DFT results

In3GaAlN5 in Cm; r2SCAN; unit-cell volume 270.7 Å³; number of formula units Z 2
Ge2ZrSnO6 in R3m; LAK; unit-cell volume (hexagonal axes) 429.1 Å³; number of atoms in the cell 30
Rb₆Na₂Au₄BiSb₃ in Cm, No. 8; PET-OMat-S+D3(BJ) (machine-learned potential); unit-cell volume 1085 Å³; number of formula units Z 2
Hf₄Ti₁₁WO₃₂ in P1, No. 1; HSE06; unit-cell volume 515.5 Å³; number of atoms in the cell 48
Rb₃Au₃As₂ in R3̄m, No. 166; r²SCAN+rVV10; unit-cell volume (hexagonal axes, Z = 3) 700.6 Å³
zirconium(IV) sulfide in R3̄m, No. 166; HSE06+D3(BJ); unit-cell volume (hexagonal axes) 197.3 Å³; number of atoms in the cell 9; volume per atom 21.92 Å³
GeSiC in P3m1, No. 156; PET-OMat-S (machine-learned potential); unit-cell volume (Z = 2) 84.89 Å³
Mn₄Fe₆Hg₃ in P4̄m2, No. 115; r2SCAN; unit-cell volume (13 atoms) 197.3 Å³; volume per atom 15.18 Å³
Ti3Cu4Ge2 in P-62m; optB88-vdW; unit-cell volume 129.4 Å³; number of formula units Z 1; volume per atom 14.38 Å³
Zr5Ni2Pt in P-4m2; EAM (force field); unit-cell volume 151.2 Å³; number of formula units Z 1; volume per atom 18.89 Å³
Y₃Ag₃HfSe₈ in R3̄m, No. 166; r²SCAN+rVV10; unit-cell volume (hexagonal axes, Z = 3) 1118 Å³; volume per atom 24.85 Å³
Hf6CuAg5 in Cmm2; r2SCAN; unit-cell volume 453.7 Å³; number of formula units Z 2; volume per atom 18.91 Å³
tin(IV) selenide in Fd3̄m, No. 227; PBE; unit-cell volume (48 atoms) 1353 Å³
MgO in Fm-3m; PBEsol; unit-cell volume (8 atoms) 74.81 Å³; volume per atom 9.352 Å³
Mn₂CuCd in F4̄3m, No. 216; PBEsol; unit-cell volume (Z = 4) 226.9 Å³; volume per atom 14.18 Å³
scandia in Pbcn, No. 60; HSE06; unit-cell volume 225.0 Å³; number of formula units Z 4
AuCu₂ in Fm3̄m, No. 225; PBEsol; unit-cell volume (Z = 4) 195.8 Å³; volume per atom 16.32 Å³
Ga₃Al₃As₃Sb₂P in P31m, No. 157; r²SCAN+D3(BJ); unit-cell volume 287.2 Å³; number of atoms in the cell 12
D022 tantalum trialuminide; PBEsol; unit-cell volume (Z = 2) 124.6 Å³
PtCu₃ in P6₃/mmc, No. 194; PBEsol; unit-cell volume 98.80 Å³; number of atoms in the cell 8
Mn3Fe2Co in Pm; r2SCAN (remark: doubtful); unit-cell volume (6 atoms) 79.14 Å³; volume per atom 13.19 Å³
Ge₂Ga₂Te₅ in R3m, No. 160; rev-vdW-DF2; unit-cell volume (hexagonal axes) 737.6 Å³; number of formula units Z 3; volume per atom 27.32 Å³
PbTiGeO₅ in C2/c, No. 15; PET-OMAD-S (machine-learned potential); unit-cell volume 413.5 Å³; number of formula units Z 4
Ba₂RhTaO₆ in Fm3̄m, No. 225; PET-OMAD-S (machine-learned potential); unit-cell volume 521.9 Å³; number of atoms in the cell 40; volume per atom 13.05 Å³
K₂AlGaSe₄ in C2, No. 5; SCAN+rVV10; unit-cell volume (16 atoms) 465.9 Å³
Ge₅Si in I4̄m2, No. 119; PET-OMat-S (machine-learned potential); unit-cell volume (12 atoms) 278.9 Å³
ZrO2I2 in P-1; rev-vdW-DF2 (remark: doubtful: it relaxed to a cell whose proportions differ from the given one's by over 8%); unit-cell volume (10 atoms) 263.8 Å³
RhCuZn4 in Cmcm; r2SCAN; unit-cell volume (24 atoms) 317.5 Å³; volume per atom 13.23 Å³
Cu₂Al₂Se₃S in C2, No. 5; r2SCAN; unit-cell volume 331.8 Å³; number of atoms in the cell 16
dizirconium silicide in P4/nmm, No. 129; r2SCAN; unit-cell volume 117.8 Å³; number of atoms in the cell 6
Co2Ni3 in R-3m; r2SCAN; unit-cell volume (hexagonal axes) 158.8 Å³; number of atoms in the cell 15
Li₂VF₆ in R3̄, No. 148; r²SCAN+rVV10; unit-cell volume (hexagonal axes) 294.8 Å³; number of formula units Z 3